{"formula": "Br6 Cs1 Pu1 Sc1", "sg": "C2, No. 5", "xc": "r2SCAN+rVV10", "E(VB) − E(VB−1) in the spin channel of the valence-band maximum [eV]": 0.00}
{"formula": "Br6 Cs1 In1 V1", "sg": "P312, No. 149", "xc": "r2SCAN+U+rVV10", "E(VB) − E(VB−1) in the spin channel of the valence-band maximum [eV]": 0.02}